Simulation summary

AsCu₅Pd₆ (Immm, No. 71) by r2SCAN → energy above the ground-state hull 0.0 meV per atom, cohesive energy Ec 4.12 eV atom⁻¹, density of states at the Fermi energy 0.29 per eV per atom, bare Sommerfeld coefficient 8.2 mJ/(mol K²), ρ 10.56 g cm⁻³
FeIr₄Zn₂Zr (P4/mmm, No. 123) by r2SCAN → energy above the ground-state hull 33 meV per atom, cohesive energy Ec 5.72 eV atom⁻¹, density of states at the Fermi energy 0.20 per eV per atom, bare Sommerfeld coefficient 3.68 mJ/(mol K²), ρ 14.95 g cm⁻³, ΔHf (incl. SOC) -0.471 eV atom⁻¹
La3Rh4Ge2 (C2/m) by r2SCAN → energy above the ground-state hull 68 meV per atom, cohesive energy Ec 5.45 eV atom⁻¹, density of states at the Fermi energy 0.48 per eV per atom, bare Sommerfeld coefficient 10.26 mJ/(mol K²), ρ 8.29 g cm⁻³
Nb₃NiSe₆ (P6₃22, No. 182) by r2SCAN → energy above the ground-state hull 6 meV per atom, cohesive energy Ec 4.84 eV atom⁻¹, density of states at the Fermi energy 0.34 per eV per atom, bare Sommerfeld coefficient 7.9 mJ/(mol K²), ρ 6.76 g cm⁻³
Hf₁₃S₂₄ (P1̄, No. 2) by r2SCAN → energy above the ground-state hull 13 meV per atom, cohesive energy Ec 5.93 eV atom⁻¹, density of states at the Fermi energy 0.30 per eV per atom, bare Sommerfeld coefficient 25.9 mJ/(mol K²), ρ 6.22 g cm⁻³, ΔHf (incl. SOC) -1.778 eV atom⁻¹
GeRu₂Ta (I4/mmm, No. 139) by r2SCAN → energy above the ground-state hull 77 meV per atom, cohesive energy Ec 6.46 eV atom⁻¹, density of states at the Fermi energy 0.42 per eV per atom, bare Sommerfeld coefficient 4.00 mJ/(mol K²), ρ 12.85 g cm⁻³, ΔHf (incl. SOC) -0.358 eV atom⁻¹
cubic perovskite CsYbF3 (Pm-3m) by r2SCAN → energy above the ground-state hull 4 meV per atom, cohesive energy Ec 4.66 eV atom⁻¹, density of states at the Fermi energy 0.28 per eV per atom, bare Sommerfeld coefficient 3.35 mJ/(mol K²), ρ 6.23 g cm⁻³, ΔHf (incl. SOC) -3.572 eV atom⁻¹
Mo₂Pd₉Zn (P4/mmm, No. 123) by r2SCAN → energy above the ground-state hull 60 meV per atom, cohesive energy Ec 4.26 eV atom⁻¹, density of states at the Fermi energy 0.61 per eV per atom, bare Sommerfeld coefficient 17.3 mJ/(mol K²), ρ 11.33 g cm⁻³
Hg₂Na₃ (P4₂/mnm, No. 136) by r2SCAN → energy above the ground-state hull 0.0 meV per atom, cohesive energy Ec 1.06 eV atom⁻¹, density of states at the Fermi energy 0.35 per eV per atom, bare Sommerfeld coefficient 4.10 mJ/(mol K²), ρ 5.68 g cm⁻³, ΔHf (incl. SOC) -0.256 eV atom⁻¹; vs experimental value: density 5.66 g/cm³ (Hg2Na3 type, X-ray density from lattice parameters), formation enthalpy -96 kJ/mol, or -0.199 eV/atom (298 K)
BiCu₃F₁₂K₂ (R3̄m, No. 166) by r2SCAN → energy above the ground-state hull 52 meV per atom, cohesive energy Ec 3.71 eV atom⁻¹, density of states at the Fermi energy 0.05 per eV per atom, bare Sommerfeld coefficient 2.2 mJ/(mol K²), ρ 4.59 g cm⁻³, ΔHf (incl. SOC) -2.217 eV atom⁻¹
Ni₄Pt (Imma, No. 74) by r2SCAN → energy above the ground-state hull 73 meV per atom, cohesive energy Ec 4.86 eV atom⁻¹, density of states at the Fermi energy 1.13 per eV per atom, bare Sommerfeld coefficient 13.25 mJ/(mol K²), ρ 12.23 g cm⁻³, ΔHf (incl. SOC) 0.003 eV atom⁻¹
Al₅Ir (I4/mcm, No. 140) by r2SCAN → energy above the ground-state hull 10 meV per atom, cohesive energy Ec 4.67 eV atom⁻¹, density of states at the Fermi energy 0.26 per eV per atom, bare Sommerfeld coefficient 3.66 mJ/(mol K²), ρ 5.45 g cm⁻³, ΔHf (incl. SOC) -0.487 eV atom⁻¹
Al₂Cu₄Zr (P2₁/m, No. 11) by r2SCAN → energy above the ground-state hull 64 meV per atom, cohesive energy Ec 4.35 eV atom⁻¹, density of states at the Fermi energy 0.41 per eV per atom, bare Sommerfeld coefficient 6.72 mJ/(mol K²), ρ 6.74 g cm⁻³
La₂P₂PdRh (P6̄m2, No. 187) by r2SCAN → energy above the ground-state hull 6 meV per atom, cohesive energy Ec 5.44 eV atom⁻¹, density of states at the Fermi energy 0.26 per eV per atom, bare Sommerfeld coefficient 3.72 mJ/(mol K²), ρ 7.27 g cm⁻³
CaFeRuSi₂ (I4̄m2, No. 119) by r2SCAN → energy above the ground-state hull 26 meV per atom, cohesive energy Ec 5.04 eV atom⁻¹, density of states at the Fermi energy 0.39 per eV per atom, bare Sommerfeld coefficient 4.55 mJ/(mol K²), ρ 5.17 g cm⁻³
Rh5SnAs (P4/mmm) by r2SCAN → energy above the ground-state hull 76 meV per atom, cohesive energy Ec 5.08 eV atom⁻¹, density of states at the Fermi energy 0.89 per eV per atom, bare Sommerfeld coefficient 14.70 mJ/(mol K²), ρ 10.99 g cm⁻³, ΔHf (incl. SOC) -0.311 eV atom⁻¹
La₂ScSn (P4/mmm, No. 123) by r2SCAN → energy above the ground-state hull 113 meV per atom, cohesive energy Ec 4.26 eV atom⁻¹, density of states at the Fermi energy 1.22 per eV per atom, bare Sommerfeld coefficient 11.56 mJ/(mol K²), ρ 6.28 g cm⁻³, ΔHf (incl. SOC) -0.471 eV atom⁻¹
Co₃La₆Te (P2₁/m, No. 11) by r2SCAN → energy above the ground-state hull 109 meV per atom, cohesive energy Ec 4.32 eV atom⁻¹, density of states at the Fermi energy 0.68 per eV per atom, bare Sommerfeld coefficient 16.1 mJ/(mol K²), ρ 6.63 g cm⁻³, ΔHf (incl. SOC) -0.312 eV atom⁻¹
CuMg₅ (C2/m, No. 12) by r2SCAN → energy above the ground-state hull 52 meV per atom, cohesive energy Ec 2.07 eV atom⁻¹, density of states at the Fermi energy 0.34 per eV per atom, bare Sommerfeld coefficient 4.74 mJ/(mol K²), ρ 2.56 g cm⁻³
NiSc₂Si₃ (Fmmm, No. 69) by r2SCAN → energy above the ground-state hull 31 meV per atom, cohesive energy Ec 5.22 eV atom⁻¹, density of states at the Fermi energy 0.46 per eV per atom, bare Sommerfeld coefficient 6.42 mJ/(mol K²), ρ 3.97 g cm⁻³
La₂NiP₄Pt₃ (P4̄m2, No. 115) by r2SCAN → energy above the ground-state hull 95 meV per atom, cohesive energy Ec 5.42 eV atom⁻¹, density of states at the Fermi energy 0.31 per eV per atom, bare Sommerfeld coefficient 7.3 mJ/(mol K²), ρ 9.91 g cm⁻³, ΔHf (incl. SOC) -1.105 eV atom⁻¹
PtTa₂Ti (Ama2, No. 40) by r2SCAN → energy above the ground-state hull 0.0 meV per atom, cohesive energy Ec 7.15 eV atom⁻¹, density of states at the Fermi energy 0.46 per eV per atom, bare Sommerfeld coefficient 4.28 mJ/(mol K²), ρ 15.03 g cm⁻³, ΔHf (incl. SOC) -0.597 eV atom⁻¹
Be₂CdZr₂ (Cmmm, No. 65) by r2SCAN → energy above the ground-state hull 12 meV per atom, cohesive energy Ec 4.21 eV atom⁻¹, density of states at the Fermi energy 0.49 per eV per atom, bare Sommerfeld coefficient 5.80 mJ/(mol K²), ρ 6.19 g cm⁻³
Mn3Ni12Sb (P4/mmm) by r2SCAN → energy above the ground-state hull 12 meV per atom, cohesive energy Ec 4.43 eV atom⁻¹, density of states at the Fermi energy 0.51 per eV per atom, bare Sommerfeld coefficient 19.0 mJ/(mol K²), ρ 8.91 g cm⁻³, ΔHf (incl. SOC) -0.171 eV atom⁻¹